{"formula": "Cu2HgSnTe3S", "sg": "Cm", "case": "calculated at 300 K", "xc": "r²SCAN+rVV10", "frequency below which heat is carried in 100 nm grains (50%) [cm-1]": 35, "frequency below which heat is carried in 100 nm grains (90%) [cm-1]": 82}